compound  symmetry  method  result
KSrLa$_{3}$Te$_{10}$  I4mm, tetragonal  r²SCAN  least plasma energy over polarisations 0.12 eV; ratio of the second-greatest to the greatest of the three principal plasma energies 1; share of sunlight that a flat surface absorbs 46 %; plasmonic quality −ε1/ε2 at 1064 nm 2.95; reflectance at 1064 nm 69 %; contrast of the reflectance between polarisations at 1064 nm 67 points
Ti$_{6}$Ge$_{2}$N$_{9}$  R$\bar{3}$m, rhombohedral  r²SCAN  least plasma energy over polarisations 0.19 eV; ratio of the second-greatest to the greatest of the three principal plasma energies 1; share of sunlight that a flat surface absorbs 41 %; transmittance of daylight through a film 10 nm thick 79 %; plasmonic quality −ε1/ε2 at 800 nm 3.99; reflectance at 800 nm 86 %